Computed values

compound  symmetry  system  method  remark  result
Mn5Si3-type Y5Si3(0001)/trigonal AlPO4(0001)  -  -  r2SCAN+rVV10  this method failed a lab check: work of separation  separation work 2.66 J m-2
monoclinic Ba2Rb3Se6U  C2/m  -  r2SCAN+rVV10  -  formation energy -1.81 eV/atom
monoclinic GeHgSe (001)  P21/m  terminated by GeSe over GeSe  r2SCAN+rVV10  -  workfunction 4.26 eV
Pb4TiO6  Cc  -  r2SCAN+rVV10  -  formation energy -1.76 eV/atom